First-principles data

self-consistent phonons (a learned potential corrected by r2SCAN, on DFT's structure as the potential relaxed it when warm) run on BaPb2F6 (Immm), temperature: 300 finished: temperature from which it is stable by SCPH in a potential corrected to r2SCAN = 0.0 K